Formula  Space group  System  Theory  Result  experiment
tetragonal Cu2AlBSe4  I-4  -  GGA-PBEsol  wavenumber of the lowest-lying optical phonon at the Brillouin zone centre (negative if imaginary) 66.41 1/cm; ⟨ε_∞⟩ 9.067; average linear CTE at room temperature 7.710 ×10⁻⁶ K⁻¹; mean Gruneisen parameter ⟨γ⟩ (300 K) 1.012; heat capacity C_p at room temperature 177.92 J/(mol K); absolute entropy at 298.15 K 240.80 J/(mol K)  -
cotunnite-type PbBr2  Pnma  at 4 GPa  r²SCAN  wavenumber of the lowest-lying optical phonon at the Brillouin zone centre (negative if imaginary) 28.16 1/cm; average linear CTE at room temperature 16.38 ×10⁻⁶ K⁻¹; mean Gruneisen parameter ⟨γ⟩ (300 K) 1.580; heat capacity C_p at room temperature 75.15 J/(mol K); absolute entropy at 298.15 K 145.56 J/(mol K)  PbBr2 (Pnma) at ambient pressure: heat capacity = 80.12 J/(mol K) (298 K); PbBr2 (orthorhombic, Pnma) at ambient pressure: standard entropy = 161.5 J/(mol K) (298 K)
CoNi2Al3  P4/mmm  -  r²SCAN  wavenumber of the lowest-lying optical phonon at the Brillouin zone centre (negative if imaginary) 154.4 1/cm; average linear CTE at room temperature 10.16 ×10⁻⁶ K⁻¹; mean Gruneisen parameter ⟨γ⟩ (300 K) 1.757; heat capacity C_p at room temperature 134.94 J/(mol K); absolute entropy at 298.15 K 140.76 J/(mol K)  -
orthorhombic InAlBSb3  Pmn2_1  -  r²SCAN  wavenumber of the lowest-lying optical phonon at the Brillouin zone centre (negative if imaginary) 37.19 1/cm; average linear CTE at room temperature 5.497 ×10⁻⁶ K⁻¹; mean Gruneisen parameter ⟨γ⟩ (300 K) 0.697; heat capacity C_p at room temperature 134.70 J/(mol K); absolute entropy at 298.15 K 199.20 J/(mol K)  -
orthorhombic MgCaO2  Pmmn  -  GGA-PBEsol  wavenumber of the lowest-lying optical phonon at the Brillouin zone centre (negative if imaginary) 114.9 1/cm; average linear CTE at room temperature 12.79 ×10⁻⁶ K⁻¹; mean Gruneisen parameter ⟨γ⟩ (300 K) 1.748; heat capacity C_p at room temperature 82.32 J/(mol K); absolute entropy at 298.15 K 72.44 J/(mol K)  -
CuAlSe2  P42/m  -  GGA-PBEsol  wavenumber of the lowest-lying optical phonon at the Brillouin zone centre (negative if imaginary) 43.28 1/cm; average linear CTE at room temperature -12.39 ×10⁻⁶ K⁻¹; α_⊥c(300 K) -8.859 ×10⁻⁶ K⁻¹; linear thermal expansion coefficient parallel to the c axis at room temperature -19.45 ×10⁻⁶ K⁻¹; mean Gruneisen parameter ⟨γ⟩ (300 K) -0.326; heat capacity C_p at room temperature 92.36 J/(mol K)  -
cubic Sc6Ga2C  Fm-3m  -  PET-OMAD-S (machine-learned potential)  wavenumber of the lowest-lying optical phonon at the Brillouin zone centre (negative if imaginary) 52.64 1/cm; average linear CTE at room temperature 10.58 ×10⁻⁶ K⁻¹; mean Gruneisen parameter ⟨γ⟩ (300 K) 1.190; heat capacity C_p at room temperature 204.30 J/(mol K); absolute entropy at 298.15 K 265.59 J/(mol K)  -
rhombohedral tellurium trioxide (TeO3)  R-3c  P = 6 GPa  GGA-PBEsol  wavenumber of the lowest-lying optical phonon at the Brillouin zone centre (negative if imaginary) 200.8 1/cm; average linear CTE at room temperature 6.314 ×10⁻⁶ K⁻¹; α_⊥c(300 K) 6.602 ×10⁻⁶ K⁻¹; linear thermal expansion coefficient parallel to the c axis at room temperature 5.738 ×10⁻⁶ K⁻¹; mean Gruneisen parameter ⟨γ⟩ (300 K) 0.876; heat capacity C_p at room temperature 71.40 J/(mol K)  -
Ni6In2N  Fm-3m  -  GGA-PBEsol  wavenumber of the lowest-lying optical phonon at the Brillouin zone centre (negative if imaginary) 95.59 1/cm; average linear CTE at room temperature 11.20 ×10⁻⁶ K⁻¹; mean Gruneisen parameter ⟨γ⟩ (300 K) 1.873; heat capacity C_p at room temperature 209.70 J/(mol K); absolute entropy at 298.15 K 261.81 J/(mol K)  -
orthorhombic Sc2GaN3  Immm  -  PET-OMAD-S (machine-learned potential)  wavenumber of the lowest-lying optical phonon at the Brillouin zone centre (negative if imaginary) 117.9 1/cm; average linear CTE at room temperature 11.82 ×10⁻⁶ K⁻¹; mean Gruneisen parameter ⟨γ⟩ (300 K) 2.418; heat capacity C_p at room temperature 118.98 J/(mol K); absolute entropy at 298.15 K 107.70 J/(mol K)  -
TaVB4  P6/mmm  -  r²SCAN  wavenumber of the lowest-lying optical phonon at the Brillouin zone centre (negative if imaginary) 170.9 1/cm; average linear CTE at room temperature 5.875 ×10⁻⁶ K⁻¹; α_⊥c(300 K) 2.862 ×10⁻⁶ K⁻¹; linear thermal expansion coefficient parallel to the c axis at room temperature 11.90 ×10⁻⁶ K⁻¹; mean Gruneisen parameter ⟨γ⟩ (300 K) 1.694; heat capacity C_p at room temperature 96.72 J/(mol K)  -
orthorhombic gallium arsenate (GaAsO4)  C222_1  -  GGA-PBEsol  wavenumber of the lowest-lying optical phonon at the Brillouin zone centre (negative if imaginary) 63.37 1/cm; average linear CTE at room temperature 17.44 ×10⁻⁶ K⁻¹; mean Gruneisen parameter ⟨γ⟩ (300 K) 0.431; heat capacity C_p at room temperature 108.66 J/(mol K); absolute entropy at 298.15 K 126.84 J/(mol K)  GaAsO4 (P3121): heat capacity = 118.26 J/(mol K) (298 K)
cubic Ta2NbRu  Fm-3m  -  r²SCAN  wavenumber of the lowest-lying optical phonon at the Brillouin zone centre (negative if imaginary) 156.9 1/cm; average linear CTE at room temperature 6.015 ×10⁻⁶ K⁻¹; mean Gruneisen parameter ⟨γ⟩ (300 K) 1.756; heat capacity C_p at room temperature 96.92 J/(mol K); absolute entropy at 298.15 K 131.88 J/(mol K)  -
orthorhombic SnSi5  Imm2  -  r²SCAN  wavenumber of the lowest-lying optical phonon at the Brillouin zone centre (negative if imaginary) 99.57 1/cm; average linear CTE at room temperature 3.423 ×10⁻⁶ K⁻¹; mean Gruneisen parameter ⟨γ⟩ (300 K) 0.562; heat capacity C_p at room temperature 124.20 J/(mol K); absolute entropy at 298.15 K 134.88 J/(mol K)  -
monoclinic SnPtO4  P2/m  -  PET-OMAD-S (machine-learned potential)  wavenumber of the lowest-lying optical phonon at the Brillouin zone centre (negative if imaginary) 149.6 1/cm; average linear CTE at room temperature 5.262 ×10⁻⁶ K⁻¹; mean Gruneisen parameter ⟨γ⟩ (300 K) 1.192; heat capacity C_p at room temperature 110.82 J/(mol K); absolute entropy at 298.15 K 109.86 J/(mol K)  -
tetragonal MgGa3  P4/mmm  -  GGA-PBEsol  wavenumber of the lowest-lying optical phonon at the Brillouin zone centre (negative if imaginary) 97.96 1/cm; average linear CTE at room temperature 27.76 ×10⁻⁶ K⁻¹; mean Gruneisen parameter ⟨γ⟩ (300 K) 2.114; heat capacity C_p at room temperature 102.48 J/(mol K); absolute entropy at 298.15 K 166.12 J/(mol K)  -